Task: estimate the DFT-HSE06 result for Cd5STe3Se (space group #1).
Answer: average nearest-neighbor distance around Se (CN = 4) 2.677 Å